When InVP2O8 (C2/m) (evaluated at temperature T = 300 K) is calculated with r²SCAN+U, the lattice thermal conductivity (k_L) is 11 W/m-K, the lattice thermal conductivity κ_l in the absence of isotopic disorder is 11 W/m-K, the κ_lat (grain size 100 nm) is 6.6 W/m-K, the phononic thermal diffusivity is 4.5 mm²/s, the isochoric heat capacity Cv is 2.35 MJ/(m³ K) and the mode-heat-capacity-weighted average anharmonic linewidth as a percentage of frequency is 1.3. When β-Hf2O9P2 (evaluated at temperature T = 600 K) is calculated with r²SCAN, the lattice thermal conductivity (k_L) is 3.1 W/m-K, the lattice thermal conductivity κ_l in the absence of isotopic disorder is 3.1 W/m-K, the κ_lat (grain size 100 nm) is 2.5 W/m-K, the phononic thermal diffusivity is 1.1 mm²/s, the isochoric heat capacity Cv is 2.75 MJ/(m³ K) and the mode-heat-capacity-weighted average anharmonic linewidth as a percentage of frequency is 3.8. We ran r²SCAN on CaAu2S4O16 (C2/m) (evaluated at temperature T = 600 K) and found that its κ_L along a is 0.76 W/m-K, its LTC along the b-axis is 2.4 W/m-K and its lattice thermal conductivity along [001] is 0.86 W/m-K. We ran r²SCAN on ScRhF6 (R-3) (at 300 K) and found that its κ_L along a is 7.2 W/m-K, its LTC along the b-axis is 7.2 W/m-K and its lattice thermal conductivity along [001] is 11 W/m-K. We ran r²SCAN on TiV2Se4 (C2/m) (at 300 K) and found that its lattice thermal conductivity (k_L) is 5.8 W/m-K, its lattice thermal conductivity κ_l in the absence of isotopic disorder is 5.9 W/m-K, its κ_lat (grain size 100 nm) is 4.0 W/m-K, its phononic thermal diffusivity is 3.0 mm²/s, its isochoric heat capacity Cv is 1.96 MJ/(m³ K) and its mode-heat-capacity-weighted average anharmonic linewidth as a percentage of frequency is 1.1. We ran r²SCAN+U on CoMgCuF6 (C2/c) (evaluated at temperature T = 600 K) and found that its κ_L along a is 2.3 W/m-K, its LTC along the b-axis is 2.0 W/m-K and its lattice thermal conductivity along [001] is 1.6 W/m-K. When RuSbO4 (I41md) (evaluated at temperature T = 600 K) is calculated with r²SCAN, the lattice thermal conductivity (k_L) is 18 W/m-K, the lattice thermal conductivity κ_l in the absence of isotopic disorder is 18 W/m-K, the κ_lat (grain size 100 nm) is 11 W/m-K, the phononic thermal diffusivity is 5.3 mm²/s, the isochoric heat capacity Cv is 3.36 MJ/(m³ K) and the mode-heat-capacity-weighted average anharmonic linewidth as a percentage of frequency is 1.5. We ran r²SCAN+rVV10 on GaSiTe (R-3m) (at 300 K) and found that its lattice thermal conductivity (k_L) is 23 W/m-K, its lattice thermal conductivity κ_l in the absence of isotopic disorder is 27 W/m-K, its κ_lat (grain size 100 nm) is 10 W/m-K, its phononic thermal diffusivity is 16 mm²/s, its isochoric heat capacity Cv is 1.41 MJ/(m³ K) and its mode-heat-capacity-weighted average anharmonic linewidth as a percentage of frequency is 0.45. When RbGeIO6 (P312) (at 300 K) is calculated with r²SCAN, the lattice thermal conductivity (k_L) is 6.2 W/m-K, the lattice thermal conductivity κ_l in the absence of isotopic disorder is 6.3 W/m-K, the κ_lat (grain size 100 nm) is 4.8 W/m-K, the phononic thermal diffusivity is 3.2 mm²/s, the isochoric heat capacity Cv is 1.92 MJ/(m³ K) and the mode-heat-capacity-weighted average anharmonic linewidth as a percentage of frequency is 1.3. We ran r²SCAN on VFe3Se4 (P-4) (evaluated at temperature T = 300 K) and found that its κ_L along a is 5.7 W/m-K, its LTC along the b-axis is 5.7 W/m-K and its lattice thermal conductivity along [001] is 6.0 W/m-K. When GaNb2C MAX phase (evaluated at temperature T = 600 K) is calculated with r²SCAN (remark: metallic, and in good metals electrons carry most of the heat; by r2SCAN, their part is 31 W/(m K) at 300 K; the lattice part leaves out scattering by electrons, so may be too high), the lattice thermal conductivity (k_L) is 7.7 W/m-K, the lattice thermal conductivity κ_l in the absence of isotopic disorder is 7.8 W/m-K, the κ_lat (grain size 100 nm) is 5.3 W/m-K, the phononic thermal diffusivity is 2.9 mm²/s, the isochoric heat capacity Cv is 2.71 MJ/(m³ K) and the mode-heat-capacity-weighted average anharmonic linewidth as a percentage of frequency is 1.6. When AlGa3P4 (P-43m) (evaluated at temperature T = 300 K) is calculated with r²SCAN, the lattice thermal conductivity (k_L) is 59 W/m-K, the lattice thermal conductivity κ_l in the absence of isotopic disorder is 61 W/m-K, the κ_lat (grain size 100 nm) is 13 W/m-K, the phononic thermal diffusivity is 34 mm²/s, the isochoric heat capacity Cv is 1.75 MJ/(m³ K) and the mode-heat-capacity-weighted average anharmonic linewidth as a percentage of frequency is 0.56. When Rb2Hf3OF12 (R-3m) (at 600 K) is calculated with r²SCAN, the lattice thermal conductivity (k_L) is 0.86 W/m-K, the lattice thermal conductivity κ_l in the absence of isotopic disorder is 0.86 W/m-K, the κ_lat (grain size 100 nm) is 0.83 W/m-K, the phononic thermal diffusivity is 0.31 mm²/s, the isochoric heat capacity Cv is 2.79 MJ/(m³ K) and the mode-heat-capacity-weighted average anharmonic linewidth as a percentage of frequency is 7.0. When IrSe2F (R3m) (evaluated at temperature T = 300 K) is calculated with r²SCAN+rVV10, the κ_L along a is 14 W/m-K, the LTC along the b-axis is 14 W/m-K and the lattice thermal conductivity along [001] is 0.89 W/m-K. When In2Zn5S8 (I-4m2) (evaluated at temperature T = 300 K) is calculated with r²SCAN, the lattice thermal conductivity (k_L) is 9.9 W/m-K, the lattice thermal conductivity κ_l in the absence of isotopic disorder is 10 W/m-K, the κ_lat (grain size 100 nm) is 4.1 W/m-K, the phononic thermal diffusivity is 5.7 mm²/s, the isochoric heat capacity Cv is 1.74 MJ/(m³ K) and the mode-heat-capacity-weighted average anharmonic linewidth as a percentage of frequency is 1.6. We ran r²SCAN+U on MgCo2V2O8 (C2/m) (at 600 K) and found that its κ_L along a is 3.8 W/m-K, its LTC along the b-axis is 3.4 W/m-K and its lattice thermal conductivity along [001] is 4.0 W/m-K. We ran r²SCAN+U on Mg14CoVO16 (Pmmm) (at 300 K) and found that its κ_L along a is 36 W/m-K, its LTC along the b-axis is 32 W/m-K and its lattice thermal conductivity along [001] is 31 W/m-K. We ran r²SCAN on normal spinel Al2MgO4 (evaluated at temperature T = 600 K) and found that its lattice thermal conductivity (k_L) is 15 W/m-K, its lattice thermal conductivity κ_l in the absence of isotopic disorder is 16 W/m-K, its κ_lat (grain size 100 nm) is 11 W/m-K, its phononic thermal diffusivity is 4.0 mm²/s, its isochoric heat capacity Cv is 3.91 MJ/(m³ K) and its mode-heat-capacity-weighted average anharmonic linewidth as a percentage of frequency is 1.9. We ran r²SCAN on ZnSe2O5 (Pbcn) (evaluated at temperature T = 600 K) and found that its lattice thermal conductivity (k_L) is 1.3 W/m-K, its lattice thermal conductivity κ_l in the absence of isotopic disorder is 1.3 W/m-K, its κ_lat (grain size 100 nm) is 1.2 W/m-K, its phononic thermal diffusivity is 0.45 mm²/s, its isochoric heat capacity Cv is 2.85 MJ/(m³ K) and its mode-heat-capacity-weighted average anharmonic linewidth as a percentage of frequency is 7.8. We ran r²SCAN on Ga-1212 (GaCu2YSr2O7) (evaluated at temperature T = 600 K) and found that its κ_L along a is 1.3 W/m-K, its LTC along the b-axis is 1.9 W/m-K and its lattice thermal conductivity along [001] is 2.2 W/m-K. When La2Si3O9 (P63/m) (evaluated at temperature T = 300 K) is calculated with r²SCAN, the lattice thermal conductivity (k_L) is 3.1 W/m-K, the lattice thermal conductivity κ_l in the absence of isotopic disorder is 3.1 W/m-K, the κ_lat (grain size 100 nm) is 2.4 W/m-K, the phononic thermal diffusivity is 1.6 mm²/s, the isochoric heat capacity Cv is 1.94 MJ/(m³ K) and the mode-heat-capacity-weighted average anharmonic linewidth as a percentage of frequency is 2.0. When RhAuS2 (R-3m) (evaluated at temperature T = 600 K) is calculated with r²SCAN, the lattice thermal conductivity (k_L) is 12 W/m-K, the lattice thermal conductivity κ_l in the absence of isotopic disorder is 12 W/m-K, the κ_lat (grain size 100 nm) is 7.5 W/m-K, the phononic thermal diffusivity is 5.8 mm²/s, the isochoric heat capacity Cv is 2.11 MJ/(m³ K) and the mode-heat-capacity-weighted average anharmonic linewidth as a percentage of frequency is 2.2. When NiSrP2O7 (P21/c) (evaluated at temperature T = 600 K) is calculated with r²SCAN+U, the lattice thermal conductivity (k_L) is 1.5 W/m-K, the lattice thermal conductivity κ_l in the absence of isotopic disorder is 1.5 W/m-K, the κ_lat (grain size 100 nm) is 1.4 W/m-K, the phononic thermal diffusivity is 0.52 mm²/s, the isochoric heat capacity Cv is 2.86 MJ/(m³ K) and the mode-heat-capacity-weighted average anharmonic linewidth as a percentage of frequency is 4.1. When La3MgAlS7 (P63) (at 600 K) is calculated with r²SCAN, the lattice thermal conductivity (k_L) is 1.2 W/m-K, the lattice thermal conductivity κ_l in the absence of isotopic disorder is 1.2 W/m-K, the κ_lat (grain size 100 nm) is 0.97 W/m-K, the phononic thermal diffusivity is 0.68 mm²/s, the isochoric heat capacity Cv is 1.74 MJ/(m³ K) and the mode-heat-capacity-weighted average anharmonic linewidth as a percentage of frequency is 4.2.